Computed values

According to HSE06 + SOC, p-type conduction in W$_{2}$SeS$_{3}$ in Pm has a thermopower S with 1e+18 carriers/cm³ at 900 K of 593 μV K⁻¹, a thermopower S with 1e+19 carriers/cm³ at 900 K of 396 μV K⁻¹, a thermopower S with 1e+20 carriers/cm³ at 900 K of 212 μV K⁻¹ and a thermopower S with 1e+21 carriers/cm³ at 900 K of 89 μV K⁻¹. According to r2SCAN+rVV10, Hg$_{2}$HfCl$_{5}$ in P$\bar{1}$ has a partial DOS of Hg 5d states at E$_{F}$ per eV and Hg atom of 0.008, a partial DOS of Hf 5d states at E$_{F}$ per eV and Hf atom of 0.016 and a partial DOS of Cl 3p states at E$_{F}$ per eV and Cl atom of 0.014. At the DFT-HSE06 level, a P vacancy in LaZnPO in P4/nmm (remark: further charges may be stable) shows a trap level E$_{t}$ − E$_{v}$ (+1/0) of 1.43 eV and a trap depth E$_{c}$ − E$_{t}$ (+1/0) of 0.00 eV. According to DFT-r2SCAN, La$_{2}$Ir$_{4}$AgGe$_{3}$ in P$\bar{4}$m2 has an interband contribution to ε$_{2}$ at 0.5 eV of 45, an interband contribution to ε$_{2}$ at 0.75 eV of 29, an interband contribution to ε$_{2}$ at 1 eV of 23, an interband contribution to ε$_{2}$ at 1.25 eV of 30, an interband contribution to ε$_{2}$ at 1.5 eV of 27 and an interband contribution to ε$_{2}$ at 2 eV of 20.